Computed values

r2SCAN+U+rVV10 gives NaAgMoBr6 in P-31c an average Bader charge of Na of 0.86 e, an average Bader charge of Ag of 0.58 e, an average Bader charge of Mo of 1.71 e and an average Bader charge of Br of -0.53 e.
r2SCAN predicts that CaY2Al6 in P6/mmm has an average Bader charge of Ca of 1.26 e, an average Bader charge of Y of 1.44 e and an average Bader charge of Al of -0.69 e.
r2SCAN+rVV10 predicts that PdAu2Sb6 in P-31m has an average Bader charge of Pd of -0.45 e, an average Bader charge of Au of -0.67 e and an average Bader charge of Sb of 0.30 e.
r2SCAN predicts that ScMg14Zr in P4/mmm has an average Bader charge of Sc of 0.79 e, an average Bader charge of Mg of 0.21 e and an average Bader charge of Zr of -3.70 e.
r2SCAN gives Mg2ZrAg in P4/mmm an average Bader charge of Mg of 1.38 e, an average Bader charge of Zr of -1.14 e and an average Bader charge of Ag of -1.61 e.
r2SCAN+rVV10 gives Ni11Ge2Se4 in P4mm an average Bader charge of Ni of 0.09 e, an average Bader charge of Ge of 0.22 e and an average Bader charge of Se of -0.37 e.
r2SCAN gives CaCo6Ga6 in Immm an average Bader charge of Ca of 1.33 e, an average Bader charge of Co of -0.19 e and an average Bader charge of Ga of -0.03 e.
r2SCAN gives Fr2AmF6 in P-3m1 an average Bader charge of Fr of 0.95 e, an average Bader charge of Am of 2.61 e and an average Bader charge of F of -0.75 e.
r2SCAN predicts that SrCuIn4 in Cmcm has an average Bader charge of Sr of 1.33 e, an average Bader charge of Cu of -0.52 e and an average Bader charge of In of -0.20 e.
r2SCAN predicts that CrRh5Al4 in P4/mmm has an average Bader charge of Cr of 0.87 e, an average Bader charge of Rh of -1.85 e and an average Bader charge of Al of 2.10 e.
r2SCAN gives Ca2Co(CN)2 in Ibam an average Bader charge of Ca of 1.48 e, an average Bader charge of Co of 0.40 e, an average Bader charge of C of 0.03 e and an average Bader charge of N of -1.71 e.
r2SCAN+U predicts that BaNbV2O8 in C2/m has an average Bader charge of Ba of 1.70 e, an average Bader charge of Nb of 2.82 e, an average Bader charge of V of 2.23 e and an average Bader charge of O of -1.12 e.
r2SCAN gives CaRh2B2N in I4/mmm an average Bader charge of Ca of 1.48 e, an average Bader charge of Rh of -0.48 e, an average Bader charge of B of 0.84 e and an average Bader charge of N of -2.21 e.
r2SCAN gives Ti3S4 in P63/m an average Bader charge of Ti of 1.62 e and an average Bader charge of S of -1.22 e.
r2SCAN+rVV10 gives CsBePaS4 in P21/m an average Bader charge of Cs of 0.83 e, an average Bader charge of Be of 1.66 e, an average Bader charge of Pa of 2.36 e and an average Bader charge of S of -1.22 e.
r2SCAN gives CsSb4F13 in I-4 an average Bader charge of Cs of 0.96 e, an average Bader charge of Sb of 2.24 e and an average Bader charge of F of -0.76 e.
r2SCAN gives Nb5Pt4Cu in P4/mmm an average Bader charge of Nb of 1.04 e, an average Bader charge of Pt of -1.12 e and an average Bader charge of Cu of -0.74 e.
r2SCAN predicts that Ba2CaOsN4 in Pmmn has an average Bader charge of Ba of 1.35 e, an average Bader charge of Ca of 1.44 e, an average Bader charge of Os of 1.59 e and an average Bader charge of N of -1.43 e.
r2SCAN+rVV10 gives Tl2PuSe3 in C2/m an average Bader charge of Tl of 0.54 e, an average Bader charge of Pu of 1.80 e and an average Bader charge of Se of -0.96 e.
r2SCAN+rVV10 gives AgS2Cl in C2/m an average Bader charge of Ag of 0.62 e, an average Bader charge of S of -0.02 e and an average Bader charge of Cl of -0.58 e.
r2SCAN+rVV10 predicts that BaYbCdP2 in Cmc21 has an average Bader charge of Ba of 1.31 e, an average Bader charge of Yb of 1.41 e, an average Bader charge of Cd of 0.31 e and an average Bader charge of P of -1.52 e.
r2SCAN predicts that ScRhPdCu in Pmmm has an average Bader charge of Sc of 1.60 e, an average Bader charge of Rh of -0.80 e, an average Bader charge of Pd of -0.71 e and an average Bader charge of Cu of -0.09 e.
r2SCAN+U gives RbMoF4 in P21/c an average Bader charge of Rb of 0.92 e, an average Bader charge of Mo of 2.18 e and an average Bader charge of F of -0.78 e.
r2SCAN gives Co5SiB2 in I4/mcm an average Bader charge of Co of 0.09 e, an average Bader charge of Si of 0.21 e and an average Bader charge of B of -0.32 e.